r2SCAN gives C14 VBe2 [P63/mmc] a unit-cell volume of 116.3 Å³ and a number of atoms in the cell of 12.

MACE-MPA-0 (machine-learned potential) gives ZrTa2C3 [P-3m1] a unit-cell volume (6 atoms) of 70.28 Å³.

r2SCAN gives tetragonal BaCu2O2 [I41/amd, #141] a unit-cell volume of 329.4 Å³ and a number of formula units Z of 4.

PBEsol predicts that monoclinic Cu2O3Pb [P2/m, #10] has a unit-cell volume of 80.91 Å³ and a number of formula units Z of 1.